First-principles data

triclinic C9H11NOS in P-1; r²SCAN+rVV10; occupation n_2p per N atom 3.5; band center ε_2p − E_VBM of occupied N states -3.24 eV; occupation n_3p per S atom 3.7; band center ε_3p − E_VBM of occupied S states -3.74 eV
sodalite-type Al6Ca4O12S in I-43m; r2SCAN; wavenumber of the most intense infrared band 831 cm-1; maximum IR mode intensity 6111 km/mol; total integrated IR intensity 13422 km/mol; max. polar LO freq. 910 cm-1
orthorhombic Cu2SrGeSe4 in Ama2; r2SCAN; occupation n_3d per Cu atom 9.8; band center ε_3d − E_VBM of occupied Cu states -2.05 eV; occupation n_4s per Ge atom 1.3; band center ε_4s − E_VBM of occupied Ge states -10.16 eV; occupation n_4p per Ge atom 2.2; occupation n_4p per Se atom 4.8
orthorhombic Rh5ThAs2 in Immm; r²SCAN, at 300 K with vibrations; r2SCAN volume at 300 K including vibrational effects 16.71 Å³ per atom
amorphous Si26B16O22N36; r²SCAN+rVV10 (remark: a learned potential made the glass); longitudinal sound velocity 8.29 km/s; transverse sound velocity v_t 4.74 km/s
orthorhombic Nb3Mg2Pb4SbO20 in Amm2; r2SCAN; mean atomic volume 12.5 Å³ per atom
wolframite-type MgMoO4 in P2/c, interstitial H, in the growth that favours it most; r²SCAN with HSE06 band edges (remark: further charges may be stable); E_form at the VBM (q = +1) -2.65 eV; E_form at the VBM (q = 0) 0.41 eV
Y2AgSb4 in P-4m2; r²SCAN+rVV10; modulus of rigidity 30.2 GPa; E 79.2 GPa; Poisson coefficient 0.31; density 6.97 g/cm³; bulk modulus B 69.1 GPa; Ranganathan–Ostoja-Starzewski anisotropy index 0.46
BaBeTe2 in I4/mcm; r²SCAN+rVV10; mean atomic volume 29.2 Å³ per atom
tetragonal Al3Pt12Nb in P4/mmm, neutral platinum antisite on the aluminum site (site 2 of 2), simulation box of 32 atoms; PBEsol; density of states within about 0.4 eV of the Fermi energy 0.607 states/eV per atom
K7TaAs4 in Pmn21; r²SCAN+rVV10 and r²SCAN; maximum longitudinal piezoelectric stress coefficient 0.30 C m⁻²; maximum longitudinal piezoelectric strain constant 12.7 pC/N; largest shear piezoelectric strain coefficient 17.2 pC/N; magnitude of the piezoelectric charge constant under hydrostatic pressure 6.0 pC/N; piezoelectric voltage constant g_33 maximized over crystal orientation 132 mV m/N; (k_t²)_max 3.2 %
PtVSbS6 in P21/m; r²SCAN+rVV10; maximum local magnetic moment 1.48 Bohr magnetons; magnetic polarization J 0.00 T; energy change from FM to the most stable non-FM ordering -97 meV per magnetic atom
orthorhombic PuAgNaSe3 in Cmcm; r²SCAN+rVV10; conduction-band effective mass 8.00 mₑ
orthorhombic Ag3Sr2Ge in Pmm2; r2SCAN; B_0 44 GPa
tetragonal AgRaTeF in P4/nmm; r²SCAN+rVV10; mean atomic volume 25.8 Å³ per atom
Ti4Pd5Al in Pmmm; r2SCAN; V_zz(Al) 0.97 ×10²¹ V/m²; quadrupole asymmetry parameter for aluminum 0.81; magnitude of the Al quadrupole coupling constant 3.43 MHz; highest NQR transition frequency for Al 0.935 MHz
monoclinic LaAcNa2Se4 in P2/m; SevenNet-0 (machine-learned potential); G_H 15.71 GPa; Hill-averaged Young's modulus 40.36 GPa; ν_H 0.285; polycrystalline longitudinal elastic wave velocity v_l 3.228 km/s; shear sound speed (polycrystalline) 1.770 km/s; Debye temperature from elastic constants 188.8 K
hexagonal Y4SnC2Bi in P-6m2; r2SCAN; modulus of rigidity 49.2 GPa; E 124 GPa; Poisson coefficient 0.26; density 6.48 g/cm³; bulk modulus B 84.4 GPa; Ranganathan–Ostoja-Starzewski anisotropy index 0.01
tetragonal PdRuSrAs2 in I-4m2; r2SCAN; plasma energy ħω_p 3.75 eV; √⟨v_F²⟩ 3.96 ×10⁵ m/s; ρλ 15.6 ×10⁻¹⁶ Ω m²; smallest principal plasma frequency 3.32 eV; ħω_p (max) 3.95 eV; ρ_0λ along the best axis 13.8 ×10⁻¹⁶ Ω m²
NaLiNpF6 in P-31c; r2SCAN; magnetic moment 0.00 μ_B/atom
cubic TiMg6O8 in Fm-3m; G0W0 with the Bethe-Salpeter equation (from r²SCAN); computed optical band gap (G0W0-BSE) 4.81 eV; lowest zero-momentum exciton energy E_X (G0W0/BSE) 4.86 eV; computed electron–hole binding energy counted in the optical gap E_opt 1.97 eV
tetragonal ZnRu3Y4 in P4/mmm; r2SCAN; electrical resistivity along the a axis at 300 K 17 μΩ-cm; c-axis resistivity at 300 K 9.0 μΩ-cm
Ca2TaMoO6 in C2/m; r²SCAN+U; mean atoms-in-molecules (AIM) charge on Ca 1.61 e; mean atoms-in-molecules (AIM) charge on Ta 2.98 e; mean atoms-in-molecules (AIM) charge on Mo 1.99 e; mean atoms-in-molecules (AIM) charge on O -1.37 e
rhombohedral AgCSO3F3 (silver trifluoromethanesulfonate) in R-3; r²SCAN+rVV10; computed monolayer bandgap E_g 3.33 eV; computed minimum direct band gap of the monolayer 3.95 eV